PBEsol gives Cd2GeSn3Se6 (C2/m, no. 12) (remark: doubtful: the cell and its end members may not have kept one structure) an energy of mixing ΔE_mix (reference states: CdSnSe2 and GeSnSe2, both in space group P4/mmm) of 6.583 meV per atom.